{"formula": "yttrium niobate", "sg": "I-4m2, no. 119", "xc": "MACE-MPA-0+D3(BJ) (machine-learned potential)", "volume of the conventional unit cell (Z = 2) [Å³]": 181.5, "volume per atom [Å³]": 15.13}
{"formula": "W3SnSe6Te2", "sg": "P-6m2, no. 187", "xc": "rev-vdW-DF2", "volume of the conventional unit cell [Å³]": 275.7, "number of atoms in the cell": 12}
{"formula": "Rb2NaIrO6", "sg": "Fm-3m, no. 225", "xc": "vdW-DF-cx", "volume of the conventional unit cell (Z = 4) [Å³]": 604.8}
{"formula": "ZrNi2Si2", "sg": "I4/mmm, no. 139", "xc": "r2SCAN meta-GGA", "volume of the conventional unit cell (10 atoms) [Å³]": 135.6, "volume per atom [Å³]": 13.56}
{"formula": "SrGa2BiAs", "sg": "P21/m, no. 11", "xc": "r²SCAN+rVV10", "volume of the conventional unit cell [Å³]": 274.1, "number of formula units Z": 2}
{"formula": "scandium fluoride", "sg": "P-62c, no. 190", "xc": "r2SCAN meta-GGA", "volume of the conventional unit cell (16 atoms) [Å³]": 282.1}
{"formula": "Pb2Ti3O8", "sg": "C2/m", "xc": "SevenNet-l3i5 (machine-learned potential)", "volume of the conventional unit cell [Å³]": 369.0, "number of formula units Z": 2}
{"formula": "LiAu2", "sg": "Fd-3m, no. 227", "xc": "r2SCAN meta-GGA", "volume of the conventional unit cell [Å³]": 460.2, "number of formula units Z": 8}
{"formula": "Ge2CO6", "sg": "C2, no. 5", "xc": "GGA-PBEsol", "volume of the conventional unit cell [Å³]": 200.5, "number of formula units Z": 2}
{"formula": "Ga2GeO5", "sg": "Pnnm", "xc": "r²SCAN+rVV10", "volume of the conventional unit cell [Å³]": 389.8, "number of formula units Z": 4}
{"formula": "Hf3S5Te", "sg": "P31m, no. 157", "xc": "r²SCAN+rVV10", "volume of the conventional unit cell [Å³]": 219.9, "number of formula units Z": 1}
{"formula": "Cu5AuSn2", "sg": "Amm2, no. 38", "xc": "r2SCAN meta-GGA", "volume of the conventional unit cell [Å³]": 240.7, "number of atoms in the cell": 16, "volume per atom [Å³]": 15.05}
{"formula": "S", "sg": "C2/c", "xc": "DFT-LDA", "volume of the conventional unit cell [Å³]": 173.1, "number of atoms in the cell": 8}
{"formula": "VSb3O7", "sg": "P-1", "xc": "GGA-PBEsol", "volume of the conventional unit cell (44 atoms) [Å³]": 679.4, "volume per atom [Å³]": 15.44}
{"formula": "BeZn3Te4", "sg": "R3m, no. 160", "xc": "r²SCAN+rVV10", "volume of the conventional unit cell (hexagonal axes, 24 atoms) [Å³]": 640.8}
{"formula": "SiGe", "sg": "Imm2, no. 44", "xc": "PET-OMAD-S (machine-learned potential)", "volume of the conventional unit cell [Å³]": 254.7, "number of formula units Z": 6}
{"formula": "VIBr2", "sg": "Cmcm", "xc": "r²SCAN+rVV10", "volume of the conventional unit cell [Å³]": 489.6, "number of formula units Z": 4}
{"formula": "Be3Hg3S4Se2", "sg": "P3m1", "xc": "PET-OMAD-S+D3(BJ) (machine-learned potential)", "volume of the conventional unit cell (12 atoms) [Å³]": 232.3}
{"formula": "SrCa2SnH2", "sg": "Cmcm, no. 63", "xc": "r2SCAN meta-GGA", "volume of the conventional unit cell (24 atoms) [Å³]": 564.2}
{"formula": "NbMoRuCo", "sg": "F-43m, no. 216", "xc": "PET-OMat-S (machine-learned potential)", "volume of the conventional unit cell [Å³]": 236.2, "number of atoms in the cell": 16}
{"formula": "LiAlSn2O6", "sg": "P4/mmm, no. 123", "xc": "rigid-ion Morse (force field)", "volume of the conventional unit cell [Å³]": 123.5, "number of formula units Z": 1, "volume per atom [Å³]": 12.35}
{"formula": "CaAgCu2F8", "sg": "I-4", "xc": "r²SCAN+U", "volume of the conventional unit cell (24 atoms) [Å³]": 306.7}
{"formula": "SnTa2O6", "sg": "C2/c, no. 15", "xc": "GGA-PBEsol", "volume of the conventional unit cell (Z = 4) [Å³]": 464.2}
{"formula": "tellurium dioxide", "sg": "P21/c, no. 14", "xc": "HSE06 hybrid DFT", "volume of the conventional unit cell [Å³]": 202.1, "number of formula units Z": 4, "volume per atom [Å³]": 16.84}
{"formula": "bismuth telluroiodide", "sg": "P3m1, no. 156", "xc": "rev-vdW-DF2", "volume of the conventional unit cell (Z = 1) [Å³]": 114.8, "volume per atom [Å³]": 38.27}
{"formula": "cesium permanganate", "sg": "I41/amd, no. 141", "xc": "r2SCAN meta-GGA", "volume of the conventional unit cell (24 atoms) [Å³]": 459.1, "volume per atom [Å³]": 19.13}
{"formula": "TiTaW", "sg": "Imma", "xc": "GGA-PBEsol", "volume of the conventional unit cell (Z = 4) [Å³]": 199.7}
{"formula": "Pt3TeSe5", "sg": "R3, no. 146", "xc": "rev-vdW-DF2", "volume of the conventional unit cell (hexagonal axes, 27 atoms) [Å³]": 600.3, "volume per atom [Å³]": 22.23}
{"formula": "InAl2GaAs2Sb2", "sg": "Pm", "xc": "GGA-PBEsol", "volume of the conventional unit cell [Å³]": 216.3, "number of formula units Z": 1}
{"formula": "BaLaAu4", "sg": "Cmmm, no. 65", "xc": "r2SCAN meta-GGA", "volume of the conventional unit cell [Å³]": 317.9, "number of atoms in the cell": 12, "volume per atom [Å³]": 26.49}
{"formula": "CaPb2SnTe4", "sg": "P4/mmm, no. 123", "xc": "mBEEF", "volume of the conventional unit cell (Z = 1) [Å³]": 269.1, "volume per atom [Å³]": 33.63}
{"formula": "iron(II,III) oxide", "sg": "Imma, no. 74", "xc": "r²SCAN+U", "volume of the conventional unit cell [Å³]": 608.7, "number of atoms in the cell": 56}